According to hybrid DFT (HSE06), In-site Ni in HgIn₄P₄S [No. 160] (site 3a at 0 0 0.4) has an E(−1/0) - E_VBM of 0.35 eV and an E_CBM - E(−1/0) of 0.82 eV.

At the DFT (r2SCAN) level, LiCa₂Zn₂P₃ [No. 194] shows a convex hull distance ΔE_hull of 21 meV/atom, a cohesive energy of 3.31 eV per atom and a crystal density of 3.38 g/cm3.

At the DFT (r2SCAN) level, Ba2PrSbO6 [R-3] (remark: 4f levels left out) shows a calculated minimum direct band gap of 4.77 eV, a calculated Eg (with SOC) of 4.77 eV and a calculated lowest direct energy gap with spin–orbit effects of 4.77 eV.

At the hybrid DFT (HSE06) level, CuBe₂GaS₄ (102) [No. 121] (outermost layer 2 S, subsurface CuBe₂GaS₂, from the bulk band edges) shows a CBM depth below vacuum of 2.9 eV.

At the vdW-DF-C09 level, ZnHfO₃ [No. 161] (remark: doubtful: it includes the strain energy of another functional's geometry) shows an E_form of -3.0 eV per atom.

According to hybrid DFT (HSE06), FeAu₅ [No. 65] has a lowest ω_opt(Γ) (< 0 if imaginary) of 57.57 cm⁻¹.

According to DFT (r2SCAN), Gd₂Hf₂O₅S₂ [No. 139] (at 300 K) has a v_median of heat carriers along the axis of largest κ of 2.2 km/s and a median lifetime of heat-carrying phonons along the direction of highest thermal conductivity of 16 ps.

According to r2SCAN+rVV10 and r2SCAN, chalcopyrite silver gallium selenide (remark: signs depend on the cell's orientation) has a piezoelectric coefficient e14 of 0.35 C/m2 and a piezoelectric coefficient e36 of 0.04 C/m2.

At the DFT (r2SCAN) level, NaPr₂OsO₆ [No. 14] (remark: 4f levels left out) shows a calculated band gap Eg of 1.5 eV.

At the DFT (r2SCAN) level, ordered Hf₀.₃₇₅Ti₀.₆₂₅Si [No. 6] shows an average DOS within approximately ±0.4 eV of the Fermi level of 0.341 states/eV per atom.

At the DFT (r2SCAN) level, NaSrBeF₅ [No. 15] shows a convex hull distance ΔE_hull of 76 meV/atom, a cohesive energy of 5.00 eV per atom and a crystal density of 3.33 g/cm3.

At the DFT (r2SCAN) level, Ni-site Ag (next to 2 In, 8 Ni and 2 Ta) in TaNi₆In [No. 123] (1 in 24) shows an average DOS within approximately ±0.4 eV of the Fermi level of 0.404 states/eV per atom.

According to DFT (r2SCAN), Pt₂ZrO₆ [No. 162] has a me* in the ab plane of 1.3 m₀ and an electron effective mass along [001] of 0.69 m₀.

According to r2SCAN+rVV10, Ta₂NiTe₅ [No. 63] has a volume per atom of 27 Å³ per atom.

At the DFT (r2SCAN) level, Sr2Au2Al [C2/c] shows a volume per atom of 26 Å³ per atom.

According to PET-OMAD-S (machine-learned potential), In2BiSbSe4 [P2/m] (+0.8% biaxial strain in the (001) plane) has a lowest ω_opt(Γ) (< 0 if imaginary) of 41.83 cm⁻¹.